According to strained cells' levels (r2SCAN, without spin-orbit coupling), CuPt-ordered Ga2AsP has a deformation potential constant for holes of 3.2 eV. At the strained cells' levels (r2SCAN, without spin-orbit coupling) level, LiYSnTe3 (space group #44) (temperature: 600, bands: hse06, carriers: holes, doping: 19) shows a deformation potential constant for holes of 1.8 eV.